First-principles data

r2SCAN meta-GGA run on (0 0 1) AlNi2La2 surface (#15), outermost layer half a layer of Al, subsurface La finished: outward relaxation of surface Al atoms relative to the slab center = -0.24 Å
r2SCAN meta-GGA run on (1 2 3) SnIn6Mg5 surface (#71), outermost layer SnIn6Mg5, subsurface SnIn6Mg5 finished: outward relaxation of surface Sn atoms relative to the slab center = 0.04 Å
r2SCAN meta-GGA run on (11-20) CuLa3SiS7 surface (#173), outermost layer La, subsurface LaS finished: outward relaxation of surface La atoms relative to the slab center = -0.29 Å
r2SCAN meta-GGA run on (1 1 0) rock-salt HgSe surface, outermost layer half a layer of HgSe, subsurface HgSe finished: outward relaxation of surface Hg atoms relative to the slab center = -0.31 Å, outward relaxation of surface Se atoms relative to the slab center = -0.15 Å
r2SCAN meta-GGA run on (0 0 1) NiCa2N2 surface (#139), outermost layer Ca, subsurface N finished: outward relaxation of surface Ca atoms relative to the slab center = 0.00 Å
r2SCAN+rVV10 run on SnGeTe2 (Pm), (010) surface, ending in half a plane of SnTe over GeTe finished: outward relaxation of surface Sn atoms relative to the slab center = -0.13 Å, outward relaxation of surface Te atoms relative to the slab center = -0.23 Å
r2SCAN+rVV10 run on (11-20) Cd4SeS3 surface (#160), outermost layer Cd4SeS3, subsurface Cd4SeS3 finished: outward relaxation of surface Se atoms relative to the slab center = 0.42 Å, outward relaxation of surface S atoms relative to the slab center = 0.09 Å
r2SCAN meta-GGA run on (0 0 1) Ga2CuRh surface (#67), outermost layer half a layer of Ga, subsurface Rh finished: outward relaxation of surface Ga atoms relative to the slab center = -0.24 Å
r2SCAN meta-GGA run on (1 0 0) Ni5Hf surface (#216), outermost layer half a layer of Ni, subsurface 2 Ni finished: outward relaxation of surface Ni atoms relative to the slab center = -0.40 Å
r2SCAN meta-GGA run on (1 0 0) CdBeGe2As4 surface (#82), outermost layer half a layer of As, subsurface As finished: outward relaxation of surface As atoms relative to the slab center = -0.09 Å
r2SCAN meta-GGA run on Y12Ni6Pb (Im-3), (110) surface, ending in half a plane of Pb over YNi finished: outward relaxation of surface Pb atoms relative to the slab center = -0.28 Å
r2SCAN meta-GGA run on (0001) Ni9Mg2Ce surface (#166), outermost layer half a layer of Ni, subsurface Mg finished: outward relaxation of surface Ni atoms relative to the slab center = -0.07 Å
r2SCAN meta-GGA run on (0 0 1) AlFe4Si3 surface (#123), outermost layer half a layer of AlSi, subsurface 2 Fe finished: outward relaxation of surface Al atoms relative to the slab center = -0.07 Å, outward relaxation of surface Si atoms relative to the slab center = -0.24 Å
r2SCAN meta-GGA run on (0 0 1) GaIn9Ca2 surface (#123), outermost layer half a layer of InGa, subsurface 2 In finished: outward relaxation of surface In atoms relative to the slab center = 0.18 Å, outward relaxation of surface Ga atoms relative to the slab center = -0.69 Å
r2SCAN+rVV10 run on (0 1 1) CrHgPb2O6 surface (#2), outermost layer Pb (out of PbO), subsurface O (out of PbO) and Hg finished: outward relaxation of surface Pb atoms relative to the slab center = -0.24 Å
r2SCAN meta-GGA run on (1 0 0) InCa3P3 surface (#62), outermost layer half a layer of P, subsurface Ca, Ca, P, Ca, InP, InP, Ca, P, Ca, Ca and 2 P finished: outward relaxation of surface P atoms relative to the slab center = -0.09 Å
r2SCAN meta-GGA run on (21-30) SnCuEr surface (#194), outermost layer half a layer of Er, subsurface CuSn finished: outward relaxation of surface Er atoms relative to the slab center = -0.34 Å
r2SCAN meta-GGA run on (0 1 0) Ag2GeS3 surface (#9), outermost layer Ag, subsurface S finished: outward relaxation of surface Ag atoms relative to the slab center = -0.70 Å
r2SCAN meta-GGA run on TaNi3 (Pmmn), (100) surface, ending in TaNi3 over TaNi3 finished: outward relaxation of surface Ta atoms relative to the slab center = -0.10 Å, outward relaxation of surface Ni atoms relative to the slab center = -0.03 Å
r2SCAN+rVV10 run on Sr3Al2Bi4 (C2/c), (100) surface, ending in half a plane of Sr over Bi finished: outward relaxation of surface Sr atoms relative to the slab center = -0.32 Å
r2SCAN meta-GGA run on (1 0 1) Co2LaAs2 surface (#139), outermost layer As, subsurface Co finished: outward relaxation of surface As atoms relative to the slab center = 0.05 Å
r2SCAN meta-GGA run on (0 0 1) AlPtTm surface (#62), outermost layer Tm, subsurface Pt finished: outward relaxation of surface Tm atoms relative to the slab center = -0.09 Å
r2SCAN meta-GGA run on K2TiF6 (P-3m1), (01-11) surface, ending in 2 F over F finished: outward relaxation of surface F atoms relative to the slab center = -0.02 Å
r2SCAN meta-GGA run on (10-10) Ga2Nd surface (#191), outermost layer half a layer of Nd, subsurface Ga finished: outward relaxation of surface Nd atoms relative to the slab center = -0.14 Å
r2SCAN meta-GGA run on (1 0 0) tetragonal CoMg2H5 surface, outermost layer 2 H, subsurface Mg2CoH finished: outward relaxation of surface H atoms relative to the slab center = -0.10 Å
r2SCAN meta-GGA run on (2 0 -1) CrLa2O6 surface (#15), outermost layer 2 O, subsurface O finished: outward relaxation of surface O atoms relative to the slab center = 0.04 Å
r2SCAN meta-GGA run on (2 1 0) GdSi surface (#62), outermost layer Si, subsurface Gd finished: outward relaxation of surface Si atoms relative to the slab center = -0.02 Å
r2SCAN meta-GGA run on (0001) hexagonal NiSe surface, outermost layer half a layer of Se, subsurface Ni finished: outward relaxation of surface Se atoms relative to the slab center = -0.24 Å
r2SCAN+U+rVV10 run on (3 1 -1) VF4 surface (#14), outermost layer F (out of V2F2), subsurface 2 F, F, V2F (out of V2F2) and F finished: outward relaxation of surface F atoms relative to the slab center = -0.17 Å
r2SCAN meta-GGA run on (1 0 -1) NdSr2SbO6 surface (#14), outermost layer O, subsurface O and O finished: outward relaxation of surface O atoms relative to the slab center = -0.38 Å
r2SCAN meta-GGA run on (10-12) BaZnCO3F2 surface (#176), outermost layer F, subsurface O finished: outward relaxation of surface F atoms relative to the slab center = -0.31 Å
r2SCAN meta-GGA run on (1 1 1) TiCaF6 surface (#225), outermost layer half a layer of Ca, subsurface 3 F finished: outward relaxation of surface Ca atoms relative to the slab center = -2.35 Å